First-principles data

## Ta2BSe2 (P-3m1)
HSE06+D3 results
total magnetic moment per formula unit: 0.00 μB

## CaNi2O4 (calcium nickel oxide) (Cmcm)
r2SCAN meta-GGA results
remark: the magnetic order is undecided
total magnetic moment: 2.00 μB per formula unit

## Li2CuSiP (Amm2)
r2SCAN meta-GGA results
magnetic moment: 0.00 μB per formula unit

## Ba2TeI3 (P-1)
r²SCAN+rVV10 results
magnetic moment: 0.00 μB per formula unit

## Ta4CoC2 (tantalum cobalt carbide) (Cmcm)
r2SCAN meta-GGA results
net moment per formula unit: 0.00 μB

## Ag-Hg-Zn compound Ag2HgZn (P4/mmm)
r2SCAN meta-GGA results
total magnetic moment: 0.00 μB per formula unit

## double perovskite Sr2ScNbO6 (P21/c)
r2SCAN meta-GGA results
net moment: 0.00 μB per formula unit

## FeSiO3 (C2/c)
r²SCAN+U results
net magnetic moment: 0.00 μB/formula unit

## Li-Pd-Pb compound Li2Pd5Pb (P4/mmm)
r2SCAN meta-GGA results
magnetic moment: 0.00 μB per formula unit

## MnCo2InN (manganese cobalt indium nitride) (P4/mmm)
DFT-LDA results
total magnetic moment per formula unit: 1.39 μB

## Ba2CoTl2O6 (barium cobalt thallium oxide) (Cm)
r2SCAN meta-GGA results
remark: another spin order may be lower
magnetic moment per formula unit: 2.8 μB

## ThPdSi (thorium palladium silicide) (P63mc)
DFT (PBEsol) results
magnetic moment: 0.00 μB/formula unit

## Cd(NH2)I (Pnma)
r²SCAN+D4 results
magnetic moment: 0.00 μB/formula unit

## K3Li4Fe2S6 (potassium lithium iron sulfide) (C2/m)
r2SCAN meta-GGA results
total spin moment: 0.00 μB/formula unit

## rock-salt chromium nitride
DFT (PBE) results
remark: not the ground state
magnetic moment: 2.32 μB per formula unit

## Li6Be2O5 (lithium beryllium oxide) (P-1)
r2SCAN meta-GGA results
magnetic moment per formula unit: 0.00 μB